At the PBEsol level, Rb5InC2O6F2 (Pm) (remark: doubtful) shows an average electron effective mass of 1.10 m0. According to r2SCAN+rVV10, CsCdAmTe₃ (Cmcm) has a plasma energy of 1.33 eV, a root mean square (RMS) electron velocity on the Fermi surface of 2.42 ×10⁵ m/s, a resistivity–mean free path product (ρλ) of 73.3 ×10⁻¹⁶ Ω m², a lowest free-carrier plasma energy of 0.41 eV, a plasma frequency along the direction where it is highest of 2.03 eV and a ρ × λ (best axis) of 33.4 ×10⁻¹⁶ Ω m². At the r2SCAN level, Ti₃Mn₃Ir₂RhSn₃ (Imm2) shows a ρ of 10.77 g/cc, a mean nearest-neighbour distance of 2.661 Å, a lattice parameter a of 4.375 Å, a unit-cell edge length b of 13.13 Å, a c of 6.188 Å and a mean separation ⟨d⟩ between rhodium and its 8 closest neighbors of 2.675 Å. At the r2SCAN level, a ScNbCo₂Bi₂(010) slab (Pmn2₁) (ScBi termination above Co) shows an offset of the empty surface band minimum below the bulk CBM of 0.51 eV and an isotropic surface stress f (tensile positive) of 1.2 N/m. At the r2SCAN+U level, Rb₃Ag₂PuCl₉ (C2/m) shows an Ag-4d N(E_F) per eV per Ag atom of 0.64, a Pu-6d N(E_F) per eV per Pu atom of 0.027, a Pu-5f N(E_F) per eV per Pu atom of 2.69 and a Cl-3p N(E_F) per eV per Cl atom of 0.20. At the r2SCAN level, U2RuC2 (I4/mmm) shows a V_zz(Ru) of -16.3 ×10²¹ V/m², a (V_xx − V_yy)/V_zz at the Ru site of 0.00, a magnitude of the Ru quadrupole coupling constant of 181 MHz, a highest NQR transition frequency for Ru of 54.4 MHz, a V_zz(C) of 0.20 ×10²¹ V/m² and a (V_xx − V_yy)/V_zz at the C site of 0.00. At the r2SCAN+rVV10 shifted to the HSE06 gap level, Rb4ZrS4 (P42/nmc) shows a lowest photon energy with direct absorption coefficient α_dir ≥ 1 μm⁻¹ of 4.34 eV, a calculated optical absorption onset relative to E_g of 0.19 eV, a lowest photon energy with direct absorption coefficient α_dir ≥ 10 μm⁻¹ of 4.45 eV, a direct absorption coefficient at 589 nm of 0.00 per μm and a limiting efficiency of a 0.5-micrometre-thick solar cell based on the direct absorption spectrum of 0.0 %. At the r2SCAN+U shifted to the HSE06 gap level, La₂FePdO₆ (C2/m) shows a RI at 589 nm (along b) of 2.80, a principal refractive index at 589 nm (axis inclined 9° to c) of 2.86 and a refractive index (589 nm, nearly ⊥ bc plane) of 3.15.